## In5P4As [R-3m]
PET-MAD-S 1.6 (machine-learned potential) results
volume of the conventional unit cell (hexagonal axes): 635.3 Å³
number of atoms in the cell: 30

## TiNb3 [P4/nmm]
vdW-DF3-opt2 results
volume of the conventional unit cell: 139.7 Å³
number of formula units Z: 2

## tetragonal SrAgAlSn2 [I-4m2]
r2SCAN results
volume of the conventional unit cell (Z = 2): 259.3 Å³

## tetragonal Zn4Hf4BiSb3 [I4mm]
PET-OMAD-S (machine-learned potential) results
volume of the conventional unit cell (24 atoms): 500.8 Å³
volume per atom: 20.87 Å³

## cubic Mo6RuAg [Pm-3]
PET-OMat-S (machine-learned potential) results
volume of the conventional unit cell: 125.5 Å³
number of atoms in the cell: 8

## orthorhombic Hf4TiW [Amm2]
WC results
volume of the conventional unit cell: 236.8 Å³
number of formula units Z: 2

## monoclinic La6B2N7 [C2/m]
r²SCAN+rVV10 results
volume of the conventional unit cell: 468.3 Å³
number of atoms in the cell: 30

## monoclinic PdHgP4 [Pc]
PBEsol results
volume of the conventional unit cell: 216.8 Å³
number of formula units Z: 2
volume per atom: 18.07 Å³